Within r²SCAN, AlSb (aluminum antimonide) in F$\bar{4}$3m, no. 216 is found to have a volume of the unit cell of 235.7 Å³ and a number of atoms in the cell of 8.

the Mo-Cr compound Mo$_3$Cr$_5$ in P4/mmm, no. 123 was studied in AM05, where its volume of the unit cell (Z = 1) equals 102.2 Å³.

the Ni-Ga-Al compound Ni$_3$Ga$_2$Al in Cmcm, no. 63 was studied in r²SCAN, where its volume of the unit cell equals 284.4 Å³, its number of formula units Z equals 4 and its volume per atom equals 11.85 Å³.

Within r²SCAN+D3(BJ), In$_2$Mg$_2$Se$_3$Te$_2$ in P$\bar{3}$m1, no. 164 is found to have a volume of the unit cell of 253.4 Å³, a number of atoms in the cell of 9 and a volume per atom of 28.16 Å³.